Computed values

Crystal; Symmetry; Case; Method; Remark; Result
InSiP3; Pnma; S on P's site, site 4c at 0.13 0.25 0.1, in the growth that favours it most; r2SCAN with HSE06 band edges; -; "E_f(q = +1, E_F = E_VBM) 0.45 eV; E_f(q = 0, E_F = E_VBM) 0.95 eV; E_f(q = -1, E_F = E_VBM) 1.64 eV"
KNaNdTaO5; P4/nmm; Ti on Ta's site, in the growth that favours it most; r2SCAN with HSE06 band edges; -; "E_f(q = +1, E_F = E_VBM) 0.29 eV; E_f(q = 0, E_F = E_VBM) 1.05 eV; E_f(q = -1, E_F = E_VBM) 2.15 eV"
V2O3(SeO4)2; C2/c; F on O's site, site 8f at 0.15 0.12 0.91, in equilibrium with the phases into which the crystal would decompose; r2SCAN with HSE06 band edges; further charges may be stable; "E_f(q = +1, E_F = E_VBM) -1.86 eV; E_f(q = 0, E_F = E_VBM) 0.56 eV"
nowackiite (Cu₆Zn₃As₄S₁₂); -; interstitial hydrogen atom (Hᵢ), growth conditions most conducive to defect formation; r2SCAN with HSE06 band edges; -; "E_f(q = +1, E_F = E_VBM) 1.14 eV; E_f(q = -1, E_F = E_VBM) 2.41 eV"
BaGaSnH; P3m1; barium vacancy (VBa), in equilibrium with the host's decomposition products; r2SCAN with HSE06 band edges; -; "E_f(q = +2, E_F = E_VBM) 3.74 eV; E_f(q = +1, E_F = E_VBM) 3.29 eV; E_f(q = 0, E_F = E_VBM) 2.82 eV; E_f(q = -2, E_F = E_VBM) 3.08 eV"
K3(SeO4)F; I4/mcm; F vacancy, in the growth that favours it most; r2SCAN with HSE06 band edges; further charges may be stable; E_f(q = +1, E_F = E_VBM) -3.94 eV